1. LaYSn in I4/mmm: r2SCAN meta-GGA energy above the convex hull 0.0 meV atom⁻¹, cohesive energy (E_coh) 4.54 eV per atom, D(EF) 0.54 per eV per atom, γ_band 3.84 mJ/(mol K²), volumetric mass density 5.90 g/cc, spin-orbit-corrected formation energy per atom -0.774 eV per atom
2. Ag3Hf3S8 in R-3m: r2SCAN meta-GGA energy above the convex hull 33 meV atom⁻¹, cohesive energy (E_coh) 4.84 eV per atom, D(EF) 0.39 per eV per atom, γ_band 12.7 mJ/(mol K²), volumetric mass density 6.01 g/cc, spin-orbit-corrected formation energy per atom -1.167 eV per atom
3. ZrTaSe4 in P2/m: r2SCAN+rVV10 energy above the convex hull 38 meV atom⁻¹, cohesive energy (E_coh) 5.40 eV per atom, D(EF) 0.35 per eV per atom, γ_band 5.04 mJ/(mol K²), volumetric mass density 6.88 g/cc, spin-orbit-corrected formation energy per atom -1.214 eV per atom
4. Na2TlNpBr8 in P2/m: r2SCAN+rVV10 energy above the convex hull 54 meV atom⁻¹, cohesive energy (E_coh) 3.19 eV per atom, D(EF) 0.08 per eV per atom, γ_band 2.2 mJ/(mol K²), volumetric mass density 4.75 g/cc, spin-orbit-corrected formation energy per atom -1.397 eV per atom